Simulation summary

1. monoclinic Tl3LaCe2Se6 (C2/m): r2SCAN+rVV10 shifted to the HSE06 gap zero-frequency electronic refractive index 2.46, electronic contribution to the dielectric constant 6.06, real refractive index (589 nm) 2.59, static electronic birefringence 0.005, birefringence at 589 nm 0.001, direct absorption onset at α = 1 μm⁻¹ 2.59 eV
2. orthorhombic Tl2CdBr4 (Pbam): r2SCAN+rVV10 shifted to the HSE06 gap zero-frequency electronic refractive index 2.12, electronic contribution to the dielectric constant 4.52, real refractive index (589 nm) 2.21, static electronic birefringence 0.073, birefringence at 589 nm 0.088, Abbe number 17
3. triclinic C14H11CrNO2 (P-1): r2SCAN+rVV10 shifted to the HSE06 gap zero-frequency electronic refractive index 1.98, electronic contribution to the dielectric constant 3.91, real refractive index (589 nm) 2.12, static electronic birefringence 0.263, birefringence at 589 nm 0.373, Abbe number 5.5
4. monoclinic KBeInF4 (P21/m): r2SCAN+rVV10 shifted to the HSE06 gap zero-frequency electronic refractive index 2.03, electronic contribution to the dielectric constant 4.11, real refractive index (589 nm) 2.14, static electronic birefringence 0.946, birefringence at 589 nm 1.336, direct absorption onset at α = 1 μm⁻¹ 1.76 eV
5. monoclinic Ra2HgO2Br2 (C2/m): r2SCAN+rVV10 shifted to the HSE06 gap zero-frequency electronic refractive index 1.91, electronic contribution to the dielectric constant 3.63, real refractive index (589 nm) 1.94, static electronic birefringence 0.075, birefringence at 589 nm 0.080, Abbe number 34
6. trigonal Ac3CuGa2O9 (P-3m1): r2SCAN shifted to the HSE06 gap zero-frequency electronic refractive index 2.34, electronic contribution to the dielectric constant 5.46, real refractive index (589 nm) 2.64, static electronic birefringence 0.121, birefringence at 589 nm 0.324, direct absorption onset at α = 1 μm⁻¹ 2.36 eV
7. TiBr2Cl (Amm2): r2SCAN+U+rVV10 shifted to the HSE06 gap zero-frequency electronic refractive index 2.04, electronic contribution to the dielectric constant 4.15, real refractive index (589 nm) 2.14, static electronic birefringence 0.194, birefringence at 589 nm 0.240, direct absorption onset at α = 1 μm⁻¹ 2.51 eV
8. monoclinic Ba6Bi3Sb (P21/c): r2SCAN shifted to the HSE06 gap with spin–orbit coupling zero-frequency electronic refractive index 3.06, electronic contribution to the dielectric constant 9.36, real refractive index (589 nm) 3.32, static electronic birefringence 0.094, birefringence at 589 nm 0.230, direct absorption onset at α = 1 μm⁻¹ 1.01 eV
9. triclinic Sr8MgMn6O20 (P1): r2SCAN+U shifted to the HSE06 gap zero-frequency electronic refractive index 2.11, electronic contribution to the dielectric constant 4.46, real refractive index (589 nm) 2.21, static electronic birefringence 0.077, birefringence at 589 nm 0.101, Abbe number 12
10. TlCeS2 (R-3m): r2SCAN+rVV10 shifted to the HSE06 gap zero-frequency electronic refractive index 2.29, electronic contribution to the dielectric constant 5.25, real refractive index (589 nm) 2.37, static electronic birefringence 0.007, birefringence at 589 nm 0.012, direct absorption onset at α = 1 μm⁻¹ 3.21 eV
11. monoclinic Ca2(O2)Cl3 (C2/m): r2SCAN shifted to the HSE06 gap zero-frequency electronic refractive index 1.64, electronic contribution to the dielectric constant 2.69, real refractive index (589 nm) 1.66, static electronic birefringence 0.098, birefringence at 589 nm 0.104, Abbe number 48
12. monoclinic BeMoF5 (C2/c): r2SCAN+U shifted to the HSE06 gap zero-frequency electronic refractive index 1.51, electronic contribution to the dielectric constant 2.29, real refractive index (589 nm) 1.53, static electronic birefringence 0.035, birefringence at 589 nm 0.041, Abbe number 54
13. FrPmSe2 (R-3m): r2SCAN+rVV10 shifted to the HSE06 gap zero-frequency electronic refractive index 2.31, electronic contribution to the dielectric constant 5.34, real refractive index (589 nm) 2.47, static electronic birefringence 0.066, birefringence at 589 nm 0.088, direct absorption onset at α = 1 μm⁻¹ 3.11 eV
14. Ca11Mn2N10 (Cm): r2SCAN shifted to the HSE06 gap zero-frequency electronic refractive index 2.29, electronic contribution to the dielectric constant 5.26, real refractive index (589 nm) 2.33, static electronic birefringence 0.164, birefringence at 589 nm 0.118, direct absorption onset at α = 1 μm⁻¹ 1.54 eV
15. Tl8PaSe6 (R-3): r2SCAN+rVV10 shifted to the HSE06 gap zero-frequency electronic refractive index 2.88, electronic contribution to the dielectric constant 8.31, real refractive index (589 nm) 3.11, static electronic birefringence 0.061, birefringence at 589 nm 0.018, direct absorption onset at α = 1 μm⁻¹ 1.60 eV
16. MoN2 (P-6m2): r2SCAN shifted to the HSE06 gap zero-frequency electronic refractive index 3.71, electronic contribution to the dielectric constant 13.8, real refractive index (589 nm) 4.30, static electronic birefringence 0.171, birefringence at 589 nm 0.484, direct absorption onset at α = 1 μm⁻¹ 1.86 eV